DFT results

| crystal | space group | functional | result |
|---|---|---|---|
| Ba₂PtO₂ | I4/mmm | HSE06 | cell volume V 202.2 Å³; number of formula units Z 2 |
| NbOsAs | F-43m | MS2 | cell volume V 210.2 Å³; number of atoms in the cell 12 |
| TiNiCuAl | Imm2 | r2SCAN+rVV10 | cell volume V 102.3 Å³; number of atoms in the cell 8; volume per atom 12.79 Å³ |
| SnGe₂N₄ | Pm | PBEsol | cell volume V (Z = 2) 189.6 Å³ |
| NaPr(CO₃)₂ | Pmc2₁ | r2SCAN | cell volume V (20 atoms) 233.0 Å³ |
| bcc elemental iron | - | PBE | cell volume V (2 atoms) 22.70 Å³; volume per atom 11.35 Å³ |
| BaVTeO₆ | P3̄1c | r2SCAN | cell volume V 268.2 Å³; number of atoms in the cell 18 |
| Cu₄(PO₄)₃ | P1̄ | r2SCAN | cell volume V (38 atoms) 467.8 Å³; volume per atom 12.31 Å³ |
| HfIBr | P2₁/m | HSEsol | cell volume V 179.2 Å³; number of atoms in the cell 6 |
| zinc-blende aluminum monophosphide | F4̄3m | PBEsol | cell volume V (8 atoms) 163.8 Å³ |
| Pb₄SSeTe₂ | C2/m | GFN1-xTB (tight binding) | cell volume V (16 atoms) 433.2 Å³ |
| Ta₃B₂Si | C2/m | PET-MAD-S 1.6 (machine-learned potential) | cell volume V 162.9 Å³; number of formula units Z 2 |
| Cd3S2Te | P63mc | Stillinger-Weber (force field) | cell volume V 331.1 Å³; number of formula units Z 2 |
| LaYIn₃ | Cmcm | r2SCAN | cell volume V (20 atoms) 561.4 Å³; volume per atom 28.07 Å³ |
| Cd₂Zn₄(NH₂)₃F₉ | Cmc2₁ | HSE06 | cell volume V 1147 Å³; number of atoms in the cell 96; volume per atom 11.95 Å³ |
| Sr4SnTe5 | R-3m | HSE06 | cell volume V (hexagonal axes, Z = 3) 1098 Å³ |